DFT results

BaCu4P2 (C2/m), Se substituting for P, 1 in 10
functional: HSE06 hybrid DFT
remark: doubtful: it includes the strain energy of another functional's geometry
substitution energy E_sub: -0.7 eV